[r²SCAN+rVV10] rhombohedral Ac₂SnI₂ (space group R3̄m, rhombohedral): layer electron affinity = 3.97 eV, layer thickness between outermost nuclei = 7.73 Å, layer strain when freed = 0.0 %, layer spacing in the crystal = 10.97 Å, shortest contact between layers = 4.28 Å
[r²SCAN+rVV10] monoclinic SnSe₅ (space group C2/m, monoclinic): layer electron affinity = 5.14 eV, layer thickness between outermost nuclei = 3.17 Å, layer spacing in the crystal = 6.20 Å, shortest contact between layers = 3.71 Å
[r²SCAN+rVV10] trigonal SrPb₂(BO₃)₂ (space group P3̄, trigonal): layer electron affinity = 1.01 eV, layer thickness between outermost nuclei = 5.64 Å, layer strain when freed = -0.3 %, layer spacing in the crystal = 8.22 Å, shortest contact between layers = 3.81 Å
[r²SCAN+rVV10] monoclinic TlCdBr₂F (space group P2₁/m, monoclinic): layer electron affinity = 3.04 eV, layer thickness between outermost nuclei = 4.56 Å, layer spacing in the crystal = 6.77 Å, shortest contact between layers = 3.60 Å
[r²SCAN+rVV10] trigonal TeSe₂ (space group P3̄m1, trigonal): layer electron affinity = 5.07 eV, layer thickness between outermost nuclei = 3.32 Å, layer strain when freed = -0.4 %, layer spacing in the crystal = 6.11 Å, shortest contact between layers = 3.59 Å
[r²SCAN+rVV10] monoclinic Sr₂EuI₆ (space group C2/m, monoclinic): layer electron affinity = 2.83 eV, layer net moment = 7 μB per formula unit, layer thickness between outermost nuclei = 3.64 Å, layer strain when freed = -0.3 %, layer spacing in the crystal = 6.96 Å, shortest contact between layers = 4.30 Å